quartz (SiO2) (P3221), N_O–H_i pair; PBE0 (remark: N_O–H_i(-2) is lower with its parts further apart); transition level ε(0/2-) measured from the VBM: 7.84 eV
orthorhombic CdGaON (Pca21), Li_Cd; r2SCAN with HSE06 band edges; transition level ε(0/-) measured from the VBM: 0.82 eV; transition level ε(0/-) measured down from the CBM: 0.83 eV
monoclinic InGa7N8 (Cm), Vac_N, site 2a at 0.69 0 0.0; r2SCAN with HSE06 band edges (remark: further charges may be stable); transition level ε(3+/+) measured from the VBM: 0.61 eV; transition level ε(3+/+) measured down from the CBM: 2.08 eV; transition level ε(+/0) measured from the VBM: 2.67 eV; transition level ε(+/0) measured down from the CBM: 0.02 eV
tetragonal MgCd4Te5 (I-4m2), Cd_Te, site 2c at 0 0.5 0.25; DD-RSH-CAM; transition level ε(2+/+) measured from the VBM: 1.37 eV; transition level ε(2+/+) measured down from the CBM: 0.94 eV; transition level ε(+/0) measured from the VBM: 1.38 eV; transition level ε(+/0) measured down from the CBM: 0.93 eV; transition level ε(0/-) measured from the VBM: 1.99 eV; transition level ε(0/-) measured down from the CBM: 0.32 eV
amorphous HfSiO4, Fe on Hf's site, mean over sites; HSE06 hybrid DFT (remark: this method failed its lab check; a learned potential made the glass); transition level ε(+/0) measured from the VBM: 1.05 eV; transition level ε(+/0) measured down from the CBM: 4.88 eV; transition level ε(0/-) measured from the VBM: 1.40 eV; transition level ε(0/-) measured down from the CBM: 4.54 eV; transition level ε(-/2-) measured from the VBM: 3.72 eV; transition level ε(-/2-) measured down from the CBM: 2.22 eV
CuInGeSe4 (I-4), In vacancy; HSE06 hybrid DFT (remark: further charges may be stable); transition level ε(-/2-) measured from the VBM: 0.99 eV; transition level ε(-/2-) measured down from the CBM: 0.74 eV; transition level ε(2-/3-) measured from the VBM: 1.13 eV; transition level ε(2-/3-) measured down from the CBM: 0.61 eV
β-Si3N4, C_N–O_i pair; r2SCAN meta-GGA; transition level ε(2+/+) measured from the VBM: -0.07 eV; transition level ε(+/0) measured from the VBM: 0.58 eV; transition level ε(0/-) measured from the VBM: 0.84 eV
trigonal Zn2TeSe (P3m1), N_Se; HSE06 hybrid DFT; transition level ε(0/-) measured from the VBM: 0.08 eV; transition level ε(0/-) measured down from the CBM: 1.42 eV
Na3BP2 (P21/c), C on P's site, site 4e at 0.45 0.06 0.73; HSE06 hybrid DFT (remark: further charges may be stable); transition level ε(0/-) measured from the VBM: 0.75 eV; transition level ε(0/-) measured down from the CBM: 1.85 eV
rhombohedral RbYS2 (R-3m), Cr_Y; DD-RSH-CAM; transition level ε(2+/0) measured from the VBM: 0.78 eV; transition level ε(2+/0) measured down from the CBM: 3.29 eV; transition level ε(0/-) measured from the VBM: 2.33 eV; transition level ε(0/-) measured down from the CBM: 1.74 eV
AcSF (P4/nmm), S on F's site; DD-RSH-CAM (remark: further charges may be stable); transition level ε(3+/+) measured from the VBM: 0.64 eV; transition level ε(3+/+) measured down from the CBM: 2.93 eV; transition level ε(+/-) measured from the VBM: 1.68 eV; transition level ε(+/-) measured down from the CBM: 1.90 eV
monoclinic SrTaF7 (P21/m), Er_Sr; r2SCAN with HSE06 band edges (remark: further charges may be stable; 4f levels left out); transition level ε(+/0) measured from the VBM: 6.01 eV; transition level ε(+/0) measured down from the CBM: 1.83 eV
chalcopyrite GaAlAs2 (I-42d), Vac_Al; HSE06 hybrid DFT (remark: further charges may be stable); transition level ε(+/-) measured from the VBM: 0.77 eV; transition level ε(+/-) measured down from the CBM: 1.31 eV; transition level ε(-/2-) measured from the VBM: 0.79 eV; transition level ε(-/2-) measured down from the CBM: 1.28 eV; transition level ε(2-/3-) measured from the VBM: 1.26 eV; transition level ε(2-/3-) measured down from the CBM: 0.82 eV
orthorhombic In2AlN3 (Cmc21), N_In; HSE06 hybrid DFT; transition level ε(2+/+) measured from the VBM: 1.10 eV; transition level ε(2+/+) measured down from the CBM: 0.96 eV; transition level ε(+/0) measured from the VBM: 1.20 eV; transition level ε(+/0) measured down from the CBM: 0.86 eV
tetragonal MgZn3Se4 (I-42m), H_i; r2SCAN with HSE06 band edges; transition level ε(+/-) measured from the VBM: 1.70 eV; transition level ε(+/-) measured down from the CBM: 0.98 eV
inverse perovskite Ca3SnO, Sn_i; DD-RSH-CAM; transition level ε(0/-) measured from the VBM: 0.06 eV; transition level ε(0/-) measured down from the CBM: 0.14 eV
trigonal SiC (P3m1), H_i; r2SCAN with HSE06 band edges; transition level ε(+/-) measured from the VBM: 1.78 eV; transition level ε(+/-) measured down from the CBM: 0.86 eV
monoclinic Ba2Hf3O8 (C2/m), N_O, site 4i at 0.09 0 0.4; HSE06 hybrid DFT; transition level ε(3+/2+) measured from the VBM: 0.28 eV; transition level ε(3+/2+) measured down from the CBM: 5.42 eV; transition level ε(2+/0) measured from the VBM: 1.54 eV; transition level ε(2+/0) measured down from the CBM: 4.16 eV; transition level ε(0/-) measured from the VBM: 2.00 eV; transition level ε(0/-) measured down from the CBM: 3.70 eV
monoclinic AgSnO(PO4) (C2/c), C_O, site 8f at 0.18 0.42 0.9; r2SCAN with HSE06 band edges; transition level ε(+/0) measured from the VBM: 0.94 eV; transition level ε(+/0) measured down from the CBM: 2.25 eV; transition level ε(0/-) measured from the VBM: 2.02 eV; transition level ε(0/-) measured down from the CBM: 1.17 eV; transition level ε(-/2-) measured from the VBM: 2.94 eV; transition level ε(-/2-) measured down from the CBM: 0.25 eV
triclinic Lu5GaS9 (P-1), Lu_Ga; r2SCAN with HSE06 band edges; transition level ε(+/0) measured from the VBM: 0.87 eV; transition level ε(+/0) measured down from the CBM: 1.89 eV
chalcopyrite CdGeP2, Vac_Cd; HSE06 hybrid DFT; transition level ε(2+/+) measured from the VBM: 0.30 eV; transition level ε(2+/+) measured down from the CBM: 1.37 eV
monoclinic BaSi7N10 (Pc), Si_i; r2SCAN with HSE06 band edges (remark: further charges may be stable); transition level ε(2-/4-) measured from the VBM: 4.32 eV; transition level ε(2-/4-) measured down from the CBM: 0.95 eV
GaAlO3 (R32), interstitial H; DD-RSH-CAM; transition level ε(+/-) measured from the VBM: 6.41 eV; transition level ε(+/-) measured down from the CBM: 1.26 eV
alpha-SnO, Ga_Sn; HSE06 hybrid DFT; transition level ε(+/0) measured from the VBM: 0.16 eV; transition level ε(+/0) measured down from the CBM: 0.45 eV; transition level ε(0/-) measured from the VBM: 0.23 eV; transition level ε(0/-) measured down from the CBM: 0.39 eV
anatase TiO2 (I41/amd), Nb on Ti's site next to Y on Ti's site; HSE06 hybrid DFT; transition level ε(+/0) measured from the VBM: 0.89 eV; transition level ε(+/0) measured down from the CBM: 2.76 eV
HfZrO4 (Pc), La_Hf–Y_Zr pair, an ordered alloy; HSE06 hybrid DFT (remark: the host may rearrange around La_Hf–Y_Zr(+2); the host may rearrange around La_Hf–Y_Zr(+1)); transition level ε(2+/+) measured from the VBM: 0.42 eV; transition level ε(2+/+) measured down from the CBM: 5.16 eV
MgZnO2 (R-3m), N on O's site; HSE06 hybrid DFT; transition level ε(+/0) measured from the VBM: 0.87 eV; transition level ε(+/0) measured down from the CBM: 3.60 eV; transition level ε(0/-) measured from the VBM: 1.64 eV; transition level ε(0/-) measured down from the CBM: 2.82 eV
monoclinic Na3Tm2InSe6 (C2/m), Vac_Se, site 8j at 0.24 0.34 0.73; HSE06 hybrid DFT (remark: further charges may be stable; 4f levels left out); transition level ε(2+/0) measured from the VBM: 1.42 eV; transition level ε(2+/0) measured down from the CBM: 0.78 eV
tetragonal Ge3O4 (P42/mbc), F_O, site 8g at 0.33 0.83 0.25; HSE06 hybrid DFT; transition level ε(+/-) measured from the VBM: 2.03 eV; transition level ε(+/-) measured down from the CBM: 1.15 eV
layered monoclinic GeS2, N_S, site 4e at 0.07 0.17 0.6; r2SCAN+rVV10 with HSE06 band edges; transition level ε(0/-) measured from the VBM: 1.36 eV; transition level ε(0/-) measured down from the CBM: 2.11 eV
orthorhombic AgCu2PS4 (Pmn21), Cl_S, site 4b at 0.22 0.66 0.63; r2SCAN with HSE06 band edges; transition level ε(+/0) measured from the VBM: 0.96 eV; transition level ε(+/0) measured down from the CBM: 1.46 eV; transition level ε(0/-) measured from the VBM: 1.11 eV; transition level ε(0/-) measured down from the CBM: 1.32 eV
triclinic La2Si2O7 (P1), H_i; HSE06 hybrid DFT; transition level ε(+/-) measured from the VBM: 4.35 eV; transition level ε(+/-) measured down from the CBM: 1.81 eV